Simulation summary

compound	space group	method	remark	result
A-site-ordered perovskite CeCr4Cu3O12	-	r2SCAN+U	-	total magnetic moment per formula unit 0.99 μ_B
FeNi2Pt	#160	DFT-PBE	another spin order may be lower	total magnetic moment 4.26 μB/formula unit
AlC2GaMn6	#225	optB88-vdW	another spin order may be lower	total magnetic moment per formula unit 7.73 μ_B
AgGdMg2	#139	DFT-PBEsol	-	total magnetic moment per formula unit 0.00 μ_B
SeTe2Zr	#11	r2SCAN+rVV10	-	total magnetic moment per formula unit 0.00 μB
double perovskite CoMnO6Y2	-	DFT-r2SCAN	-	total magnetic moment 0.00 μB/formula unit
CoRu	#166	DFT (LDA)	not the ground state; doubtful	net moment per formula unit 0.44 μB
AlO4Re	#12	DFT-r2SCAN	-	magnetic moment 0.00 μB per formula unit
BiCl2I	#2	vdW-DF3-opt2	-	total magnetic moment 0.00 μB per formula unit
AsCuS2	#62	DFT-r2SCAN	-	net magnetic moment 0.00 μB per formula unit
B2LiRh2	#15	DFT-r2SCAN	-	net moment per formula unit 0.00 μB
AgBr6CsRu	#149	DFT-PBEsol	another spin order may be lower	magnetic moment 2.00 μB/formula unit
MgTlY	#189	r2SCAN+rVV10	-	total magnetic moment per formula unit 0.00 μB
chalcopyrite Sb2SiZn	-	r2SCAN+rVV10	-	total spin moment per formula unit 0.00 μB
Br6MnNa2Pb	#146	r2SCAN+U+rVV10	-	net moment 0.00 μB/formula unit
Zr4TaWTc4C5	Pma2	DFT-PBEsol	-	magnetic moment 0.00 μB/formula unit
Al8Fe2La	#55	DFT-r2SCAN	-	magnetic moment per formula unit 0.00 μB
La3Li3O12W2	#1	DFT-r2SCAN	-	total magnetic moment per formula unit 0.00 μB
perovskite CaFeO3	#62	r2SCAN+U	-	total spin moment 4.0 μB/formula unit
CuCo2S3	C2221	DFT-r2SCAN	-	total magnetic moment 0.00 μB per formula unit
GaO6Sb3	#36	DFT-r2SCAN	-	net magnetic moment 0.00 μB/formula unit
mullite-type Bi2Fe4O9	-	r2SCAN+rVV10	-	net magnetic moment 0.00 μB per formula unit
AgErSi	#189	DFT-r2SCAN	another spin order may be lower	total spin moment 3.00 μB per formula unit
Ag5CdSi	P4/mmm	DFT-r2SCAN	-	total spin moment per formula unit 0.00 μB
Co2CuAu3In6	P2/m	DFT-PBEsol	doubtful; another spin order may be lower	net magnetic moment 1.45 μB per formula unit
Cu2Mg2Se2S	R3m	HSEsol	-	magnetic moment 0.00 μB per formula unit
ScIrGe	Pnma	r2SCAN+rVV10	-	net moment 0.00 μB/formula unit
MnNi2O9Sn3	#15	PBE+U	-	magnetic moment 0.00 μB/formula unit
Heusler Rh2MnGe	Fm-3m	DFT-PBE	in its own antiferromagnetic order	total magnetic moment 0.00 μB/formula unit
La10Pb3Sb3	#189	r2SCAN+rVV10	-	net moment 6.25 μB/formula unit
MgNSc3	#221	DFT-PBE	-	magnetic moment per formula unit 0.00 μB
N4Sc3Zr3	#12	DFT-r2SCAN	-	net moment 0.00 μB/formula unit